{"formula": "RuPt", "sg": "Pmmn", "xc": "r²SCAN", "colour CIELAB (L*)": 91, "colour CIELAB (a*)": 1, "colour CIELAB (b*)": 1, "colour CIELAB (C*)": 1}
{"formula": "Y4Ga2Te", "sg": "I-42d", "xc": "r²SCAN", "colour CIELAB (L*)": 70, "colour CIELAB (a*)": 1, "colour CIELAB (b*)": 2, "colour CIELAB (C*)": 3}
{"formula": "Zr3Rh2AuAl3", "sg": "P-62m", "xc": "r²SCAN", "colour CIELAB (L*)": 80, "colour CIELAB (a*)": -5, "colour CIELAB (b*)": 5, "colour CIELAB (C*)": 6}
{"formula": "YTaGa", "sg": "P4/nmm", "xc": "r²SCAN", "colour CIELAB (L*)": 76, "colour CIELAB (a*)": 2, "colour CIELAB (b*)": 6, "colour CIELAB (C*)": 6}
{"formula": "HfRhIrAl", "sg": "F-43m", "xc": "r²SCAN", "colour CIELAB (L*)": 73, "colour CIELAB (a*)": 1, "colour CIELAB (b*)": 16, "colour CIELAB (C*)": 16}
{"formula": "Sr2CaPd6PtB2", "sg": "R-3m", "xc": "r²SCAN", "colour CIELAB (L*)": 78, "colour CIELAB (a*)": 0.00, "colour CIELAB (b*)": 3, "colour CIELAB (C*)": 3}
{"formula": "Sc4Bi2SbAs", "sg": "P2/m", "xc": "r²SCAN+rVV10", "colour CIELAB (L*)": 71, "colour CIELAB (a*)": 1, "colour CIELAB (b*)": -6, "colour CIELAB (C*)": 7}
{"formula": "Y6Mg5Bi", "sg": "Immm", "xc": "r²SCAN", "colour CIELAB (L*)": 79, "colour CIELAB (a*)": 2, "colour CIELAB (b*)": 1, "colour CIELAB (C*)": 2}
{"formula": "TaNbS", "sg": "P4/nmm", "xc": "r²SCAN", "colour CIELAB (L*)": 77, "colour CIELAB (a*)": 0.00, "colour CIELAB (b*)": 8, "colour CIELAB (C*)": 8}
{"formula": "Fe4Co3", "sg": "R-3m", "xc": "r²SCAN", "colour CIELAB (L*)": 80, "colour CIELAB (a*)": 1, "colour CIELAB (b*)": 4, "colour CIELAB (C*)": 5}
{"formula": "ScZnInSn", "sg": "Pmmm", "xc": "r²SCAN", "colour CIELAB (L*)": 85, "colour CIELAB (a*)": -1, "colour CIELAB (b*)": 6, "colour CIELAB (C*)": 6}
{"formula": "Ba3SrNi", "sg": "Pm-3m", "xc": "r²SCAN", "colour CIELAB (L*)": 82, "colour CIELAB (a*)": -3, "colour CIELAB (b*)": 6, "colour CIELAB (C*)": 6}